DFT results

YB2C (010) surface (Pbam, orthorhombic), t_film = 13.6 Å by PBEsol → mean density of states in a window of roughly ±0.2 eV centred on E_F 0.263 states/eV per atom
Cd4SnTe5 (Immm), on the lattice of Pb4SnTe5 by PBEsol → mean density of states in a window of roughly ±0.2 eV centred on E_F 0.238 states/eV per atom
Sc3GeN (Pm-3m, cubic), P = 3 GPa by LDA → mean density of states in a window of roughly ±0.2 eV centred on E_F 0.527 states/eV per atom
AgTeF6 (Fm-3m) by HSE06 → mean density of states in a window of roughly ±0.2 eV centred on E_F 0.206 states/eV per atom, VRH shear modulus G 7.29 GPa, VRH-averaged elastic modulus E 20.05 GPa, stiffness matrix element C11 55.84 GPa, stiffness matrix element C12 12.38 GPa, stiffness matrix element C44 2.75 GPa
PtAu (P4/nmm, tetragonal) by BEEF-vdW → mean density of states in a window of roughly ±0.2 eV centred on E_F 0.925 states/eV per atom, avg. Fermi velocity v_F 3.958 10⁵ m/s
Rh4PtAl5 (P4/mmm, tetragonal) by PBEsol → mean density of states in a window of roughly ±0.2 eV centred on E_F 0.289 states/eV per atom, VRH shear modulus G 86.73 GPa, VRH-averaged elastic modulus E 228.7 GPa, stiffness matrix element C11 312.3 GPa, stiffness matrix element C12 146.2 GPa, stiffness matrix element C13 177.8 GPa
Au2ZnAsS4 (I-42m, tetragonal) by r²SCAN → mean density of states in a window of roughly ±0.2 eV centred on E_F 0.362 states/eV per atom
MnHfN2 (P3m1, trigonal) by SCAN+rVV10 (remark: doubtful: a missing or small moment may come from starting with too little spin, or none) → mean density of states in a window of roughly ±0.2 eV centred on E_F 0.491 states/eV per atom, avg. Fermi velocity v_F 3.470 10⁵ m/s